Calculated properties

r²SCAN predicts that RhCu3 [Pm-3m] has an energy above the convex hull of 41 meV per atom, an E<sub>coh</sub> of 4.24 eV per atom, a N(E<sub>F</sub>) of 0.72 per eV per atom, a band-structure Sommerfeld coefficient γ<sub>band</sub> of 6.84 mJ/(mol K²) and a ρ of 10.05 g/cm^3. r²SCAN predicts that Zn<sub>4</sub>Pd<sub>3</sub>MgLa<sub>2</sub> [#115] has an energy above the convex hull of 54 meV per atom, an E<sub>coh</sub> of 3.36 eV per atom, a N(E<sub>F</sub>) of 0.49 per eV per atom, a band-structure Sommerfeld coefficient γ<sub>band</sub> of 11.6 mJ/(mol K²) and a ρ of 7.37 g/cm^3. r²SCAN gives Zn<sub>2</sub>AgBa [#160] an energy above the convex hull of 55 meV per atom, an E<sub>coh</sub> of 2.18 eV per atom, a N(E<sub>F</sub>) of 0.52 per eV per atom, a band-structure Sommerfeld coefficient γ<sub>band</sub> of 4.88 mJ/(mol K²) and a ρ of 6.09 g/cm^3. r²SCAN predicts that Cu<sub>2</sub>RuZr<sub>3</sub> [#164] has an energy above the convex hull of 38 meV per atom, an E<sub>coh</sub> of 5.50 eV per atom, a N(E<sub>F</sub>) of 0.75 per eV per atom, a band-structure Sommerfeld coefficient γ<sub>band</sub> of 10.68 mJ/(mol K²) and a ρ of 8.02 g/cm^3. r²SCAN predicts that NiFeSrP<sub>2</sub> [#119] has an energy above the convex hull of 0.0 meV per atom, an E<sub>coh</sub> of 4.43 eV per atom, a N(E<sub>F</sub>) of 0.39 per eV per atom, a band-structure Sommerfeld coefficient γ<sub>band</sub> of 4.55 mJ/(mol K²) and a ρ of 5.11 g/cm^3. r²SCAN predicts that Sn<sub>3</sub>Pd<sub>4</sub>Ba<sub>2</sub>Sb [#115] has an energy above the convex hull of 18 meV per atom, an E<sub>coh</sub> of 4.05 eV per atom, a N(E<sub>F</sub>) of 0.53 per eV per atom, a band-structure Sommerfeld coefficient γ<sub>band</sub> of 12.5 mJ/(mol K²), a ρ of 7.94 g/cm^3 and a ΔE<sub>f</sub> with SOC of -0.769 eV per atom. r²SCAN gives Nd3Pt4 [R-3] (remark: 4f levels left out) an energy above the convex hull of 11 meV per atom, a N(E<sub>F</sub>) of 0.43 per eV per atom, a band-structure Sommerfeld coefficient γ<sub>band</sub> of 7.07 mJ/(mol K²), a ρ of 12.9 g/cm^3 and a ΔE<sub>f</sub> with SOC of -1.166 eV per atom. r²SCAN predicts that Fe<sub>8</sub>VY<sub>3</sub> [#160] has an energy above the convex hull of 74 meV per atom, an E<sub>coh</sub> of 4.51 eV per atom, a N(E<sub>F</sub>) of 0.40 per eV per atom, a band-structure Sommerfeld coefficient γ<sub>band</sub> of 11.3 mJ/(mol K²) and a ρ of 6.69 g/cm^3.